formula  space group  functional  remark  result
Pb3CdS4  R-3m  PET-MAD-S 1.6 (machine-learned potential)  -  cell volume (hexagonal axes, 24 atoms) 599.4 Å³
Ca2SrBaSb2O  No. 107  r²SCAN  -  cell volume (14 atoms) 411.0 Å³
AsSeBr  No. 11  r²SCAN+rVV10  -  cell volume (Z = 2) 159.4 Å³; volume per atom 26.57 Å³
CrCa2N3  No. 2  r²SCAN  -  cell volume (12 atoms) 162.8 Å³
γ-nitrogen (N)  -  r²SCAN+D3(BJ)  doubtful: two programs disagree under rev-vdW-DF2  cell volume (4 atoms) 76.28 Å³
delafossite CuYO2  No. 166  r²SCAN  -  cell volume (hexagonal axes, 12 atoms) 183.7 Å³
Zn4YAl  No. 191  HSE  -  cell volume 107.3 Å³; number of atoms in the cell 6; volume per atom 17.88 Å³
RbLuSeTe  Pmm2  GGA-PBE  -  cell volume (Z = 1) 179.0 Å³
KGaTe2  I-42d  r²SCAN+rVV10  -  cell volume (Z = 4) 563.4 Å³
Co2Ta  No. 65  SevenNet-0 (machine-learned potential)  -  cell volume (Z = 4) 152.2 Å³
MgPb2SSe2  No. 44  r²SCAN  -  cell volume 307.3 Å³; number of atoms in the cell 12
luzonite AlGa3As4  P-43m  RPBE  -  cell volume 194.9 Å³; number of formula units Z 1
K2CsI3  No. 164  HSE  -  cell volume 299.8 Å³; number of atoms in the cell 6
Zr4HfC4  No. 15  r²SCAN  -  cell volume 519.8 Å³; number of formula units Z 4
Co6NbMo  No. 187  PET-OMat-S (machine-learned potential)  -  cell volume 94.05 Å³; number of formula units Z 1; volume per atom 11.76 Å³
MgSiN2  No. 156  PET-OMat-S (machine-learned potential)  -  cell volume (Z = 1) 44.40 Å³; volume per atom 11.10 Å³
Mg3PN3  No. 194  HSE  -  cell volume (Z = 2) 180.7 Å³
NiZrSiAs  No. 129  r²SCAN  -  cell volume (8 atoms) 124.7 Å³
MoHfTiSi6  No. 3  MACE-MPA-0 (machine-learned potential)  -  cell volume (9 atoms) 131.2 Å³
Ru2NiRe  No. 63  r²SCAN  -  cell volume 208.2 Å³; number of atoms in the cell 16
AlB2-type YSi2  -  LAK  -  cell volume 57.57 Å³; number of atoms in the cell 3; volume per atom 19.19 Å³
CoY2SrO5  No. 71  GGA-PBEsol  -  cell volume (Z = 2) 230.3 Å³; volume per atom 12.80 Å³
Al2Zn3Mg2  No. 12  GGA-PBEsol  -  cell volume (Z = 2) 233.5 Å³
chalcopyrite GaCuS2  -  r²SCAN  -  cell volume 297.5 Å³; number of formula units Z 4; volume per atom 18.59 Å³